Calculated properties

Cs2NiAl4Si2 in I4/mmm by PBEsol => unit-cell volume (18 atoms) 425.2 Å³
YMnO3 in P21/c by r2SCAN+U+rVV10 => unit-cell volume (Z = 4) 218.0 Å³
Sc2STeSe in P2/m by rVV10 => unit-cell volume 250.6 Å³, number of formula units Z 2
RbAuSe in Cmcm by PET-OMAD-S (machine-learned potential) => unit-cell volume (12 atoms) 382.5 Å³
AgSb₃ in Pm-3m by PBE => unit-cell volume (Z = 1) 102.4 Å³
CsTaCl₆ in C2/c by HSEsol => unit-cell volume 948.5 Å³, number of formula units Z 4, volume per atom 29.64 Å³
Sn4PbTe5 in I4 by LDA => unit-cell volume 616.5 Å³, number of atoms in the cell 20
CsKBi₃ in Fmmm by PBEsol => unit-cell volume (40 atoms) 1712 Å³